Simulation summary

| compound | symmetry | method | magnetic moment per formula unit [μB] |
|---|---|---|---|
| LuCr₄Si₂ | Pnnm, No. 58 | PBE | 0.00 |